{"formula": "Ba₄AgGe₃", "sg": "Pmm2", "xc": "r2SCAN", "states at the Fermi level per eV per atom of its element (Ba 5d)": 0.34, "states at the Fermi level per eV per atom of its element (Ag 4d)": 0.055, "states at the Fermi level per eV per atom of its element (Ge 4s)": 0.021, "states at the Fermi level per eV per atom of its element (Ge 4p)": 0.31}
{"formula": "ZrTiSn₂Se₂", "sg": "P4mm", "case": "P = 4 GPa", "xc": "N12", "volume [Å³ per atom]": 19.6}
{"formula": "Ag2GeO3", "sg": "P212121", "case": "Al on Ge's site", "xc": "r2SCAN with HSE06 band edges", "remark": "further charges may be stable", "unpaired electrons (charge 0)": 1, "unpaired electrons (charge -1)": 0.00}
{"formula": "CoPt₅ (010) surface", "sg": "Cmmm", "case": "t_film = 17.4 Å", "xc": "PBEsol+DMFT", "largest lasting moment of a d shell in the paramagnet [μB]": 1.832, "largest instantaneous moment of a d shell [μB]": 2.022}
{"formula": "Gd₅Ru₂", "sg": "C2/c", "xc": "r2SCAN", "field gradient Vzz (Ru) [×10²¹ V/m²]": 5.41, "field gradient's asymmetry (Ru)": 0.94, "quadrupole coupling size (Ru) [MHz]": 60.1, "highest NQR line (Ru) [MHz]": 16.1}
{"formula": "amorphous O-Al (40 at.% Al, balance O)", "case": "Mn_Al defect", "xc": "HSE06", "remark": "this method missed its lab check; a learned potential made the glass; often inside a band", "standard deviation over sites of the vertical level above valence band (charge 0 to +1) [eV]": 0.24}
{"formula": "Mo₃Si(110)/SrSn(010)", "xc": "r2SCAN+rVV10", "work of separation [J/m²]": 1.97, "shortest distance across [Å]": 2.82, "contact potential [eV]": 1.67}
{"formula": "HgIn(011̄2)/AlAsO₄(011̄2)", "xc": "r2SCAN+rVV10", "remark": "this method failed a lab check: work of separation", "work of separation [J/m²]": 1.00}
{"formula": "BaAuSi₃", "sg": "I4mm", "xc": "r2SCAN", "calculated band gap with spin-orbit coupling [eV]": 0.00}
{"formula": "L21 ScPt₂In", "case": "neutral V_Sc defect, scandium-rich environment", "xc": "r2SCAN", "unrelaxed formation energy [eV]": 3.87, "change of net moment [μB]": 0.0}
{"formula": "Ca₃RhO₆", "sg": "R3̄", "case": "at a temperature of 600 K", "xc": "r2SCAN", "cubic forces at classical thermal displacements percent of harmonic": 23, "four phonon percent of heat carrying phonons scattering": 7, "tunnelling percent of conductivity": 18}
{"formula": "Cu3SiTe4", "sg": "I-42m", "xc": "r2SCAN+rVV10", "remark": "metallic, and in good metals electrons carry most of the heat", "bulk over shear modulus": 2.90, "longitudinal sound speed [km/s]": 3.94, "transverse sound speed [km/s]": 1.92, "mean sound speed [km/s]": 2.15, "Debye temperature [K]": 218, "minimum lattice thermal conductivity [W/(m K)]": 0.50}
{"formula": "EuB12H12", "sg": "P31c", "xc": "r2SCAN", "energy above hull [meV/atom]": 0.0, "cohesive energy [eV/atom]": 4.55, "density [g/cm³]": 2.03}
{"formula": "AuSi4", "sg": "Ccce", "xc": "optB88-vdW", "formation energy [eV per atom]": 0.39}
{"formula": "Sr₂Cu₃Al₆", "sg": "P31m", "case": "neutral Nᵢ defect, 33-atom simulation cell", "xc": "LDA", "density of states within about 0.4 eV of the Fermi level [states/eV per atom]": 0.436}
{"formula": "Mg5Zn3", "sg": "P63/mcm", "xc": "r2SCAN", "states at the Fermi level [per eV per atom]": 0.25}